Task: estimate the r²SCAN result for the (051) facet of Cu2SnO3 (#44) (O (out of SnO) termination above Cu and, on the other side, Sn (out of SnO) termination above O).
Answer: mean E_surf 0.50 J/m² and half the trace of the mean surface stress tensor (tensile positive) 0.4 N/m

Q: What does r²SCAN give for the (0001) facet of YScMg2Ag4 (#166) (a half-occupied layer of Ag termination above Mg and, on the other side, a half-occupied layer of Ag termination above Y)?
A: The mean E_surf is 1.15 J/m² and the half the trace of the mean surface stress tensor (tensile positive) is 1.1 N/m.

Task: estimate the r²SCAN result for the (0001) facet of BaCaAu2In2 (#164) (AuIn termination above Ca and, on the other side, Ba termination above AuIn).
Answer: mean E_surf 0.68 J/m² and half the trace of the mean surface stress tensor (tensile positive) 0.3 N/m

Q: What does r²SCAN give for the (001) facet of BaCu9Ge4 (#140) (Ba termination above 2 Cu and, on the other side, 2 Cu termination above 2 Ge)?
A: The mean E_surf is 1.08 J/m² and the half the trace of the mean surface stress tensor (tensile positive) is 1.5 N/m.

Q: What does r2SCAN+rVV10 give for the (01-120) surface of HgIn4P4S (R3m) (ending in In4P4S over Hg and, on the other side, ending in Hg over In4P4S)?
A: The mean E_surf is 0.77 J/m² and the half the trace of the mean surface stress tensor (tensile positive) is 0.5 N/m.

Q: What does r²SCAN give for the (11-20) facet of Ni6Si2B (#189) (Ni termination above 2 Ni and, on the other side, 2 Ni termination above Si2B)?
A: The mean E_surf is 2.38 J/m² and the half the trace of the mean surface stress tensor (tensile positive) is 2.6 N/m.

Task: estimate the r²SCAN result for the (10-10) surface of LaMg4Cu (P-62m) (ending in Mg over Mg and Mg and, on the other side, ending in LaMg2Cu over Mg).
Answer: mean E_surf 0.99 J/m² and half the trace of the mean surface stress tensor (tensile positive) 0.6 N/m

Task: estimate the r²SCAN result for the (310) facet of Sr2DyCu2GaO7 (#46) (Ga termination above O and, on the other side, Cu termination above Cu and SrO2).
Answer: mean E_surf 1.32 J/m² and half the trace of the mean surface stress tensor (tensile positive) 0.5 N/m

Q: What does r2SCAN+rVV10 give for the (0001) facet of Mn2TiS6 (#164) (S termination above Ti and, on the other side, S termination above Mn, S and S)?
A: The mean E_surf is 0.18 J/m², the cleavage energy Ecl is 22.6 meV/Å² and the half the trace of the mean surface stress tensor (tensile positive) is 0.1 N/m.

In the lab, Cr (bcc, Im-3m) shows a mean surface energy of 2.2 J/m².
Task: estimate the r²SCAN result for the (110) facet of chromium (#223) (Cr termination above Cr).
Answer: mean E_surf 3.84 J/m² and half the trace of the mean surface stress tensor (tensile positive) 2.2 N/m

Task: estimate the r2SCAN+rVV10 result for the (100) facet of Ba3InO (#221) (BaIn termination above Ba2O and, on the other side, Ba2O termination above BaIn).
Answer: mean E_surf 0.57 J/m² and half the trace of the mean surface stress tensor (tensile positive) 0.7 N/m

Q: What does r²SCAN give for the (001) facet of Pd4Se (#114) (Se termination above 2 Pd and, on the other side, 2 Pd termination above 2 Pd)?
A: The mean E_surf is 1.21 J/m² and the half the trace of the mean surface stress tensor (tensile positive) is 1.4 N/m.

Q: What does r²SCAN give for the (10-11) facet of Ti2Ru3As2 (#160) (a half-occupied layer of As termination above Ru, Ti, Ru, As and Ru and, on the other side, a half-occupied layer of As termination above Ti)?
A: The mean E_surf is 2.06 J/m² and the half the trace of the mean surface stress tensor (tensile positive) is 2.0 N/m.

Task: estimate the r²SCAN result for the (10-10) facet of YMgIn (#189) (Mg termination above In and, on the other side, YMgIn termination above Mg).
Answer: mean E_surf 1.24 J/m² and half the trace of the mean surface stress tensor (tensile positive) 0.6 N/m

Task: estimate the r²SCAN result for the (211) surface of LaPt4Ge12 (Im-3) (ending in Ge over Ge and LaPt2 and, on the other side, ending in Ge over Ge and Ge).
Answer: mean E_surf 1.20 J/m² and half the trace of the mean surface stress tensor (tensile positive) 0.4 N/m

Q: What does r2SCAN+U give for the (10-11) facet of 9R-cesium nickel fluoride (Cs termination above F and, on the other side, CsF termination above Cs)?
A: The mean E_surf is 0.33 J/m², the occupied surface-state energy referenced to the valence band top is 0.19 eV, the energy of the lowest unoccupied surface state below the CBM is 0.76 eV and the half the trace of the mean surface stress tensor (tensile positive) is 0.3 N/m.

Q: What does r²SCAN give for the (001) facet of MgAu5Ga (#123) (Ga termination above 2 Au and, on the other side, 2 Au termination above MgAu)?
A: The mean E_surf is 0.96 J/m² and the half the trace of the mean surface stress tensor (tensile positive) is 1.5 N/m.

Task: estimate the r²SCAN result for the (10-10) facet of YFeCo3B (#191) (FeB termination above 4 Co and, on the other side, Y2Co2 termination above FeB).
Answer: mean E_surf 2.20 J/m² and half the trace of the mean surface stress tensor (tensile positive) 2.1 N/m

Task: estimate the r²SCAN result for the (100) facet of CuGeSiP3 (#8) (CuP termination above SiP and, on the other side, GeP termination above SiP).
Answer: mean E_surf 0.99 J/m² and half the trace of the mean surface stress tensor (tensile positive) 2.0 N/m

Q: What does r²SCAN give for the (10-11) facet of Ti2InC (#194) (Ti termination above C and, on the other side, In termination above Ti and C)?
A: The mean E_surf is 2.03 J/m² and the half the trace of the mean surface stress tensor (tensile positive) is 1.8 N/m.

Task: estimate the r²SCAN result for the (111) facet of LaIr2 (#227) (Ir termination above La and, on the other side, La termination above 3 Ir).
Answer: mean E_surf 1.78 J/m² and half the trace of the mean surface stress tensor (tensile positive) 3.5 N/m

Q: What does r²SCAN give for the (101) facet of Au3SnSb2 (#139) (Sb termination above Au and, on the other side, Au termination above Sn)?
A: The mean E_surf is 0.69 J/m² and the half the trace of the mean surface stress tensor (tensile positive) is -0.1 N/m.

Q: What does r²SCAN give for the (110) surface of SrCa2LaIr (P4/mmm) (ending in SrLaIr over 2 Ca and, on the other side, ending in 2 Ca over SrLaIr)?
A: The mean E_surf is 0.74 J/m² and the half the trace of the mean surface stress tensor (tensile positive) is 0.6 N/m.

Q: What does r²SCAN give for the (011) facet of Y7Pt2Se2 (#44) (Y termination above Y and Se)?
A: The mean E_surf is 0.79 J/m² and the half the trace of the mean surface stress tensor (tensile positive) is 1.5 N/m.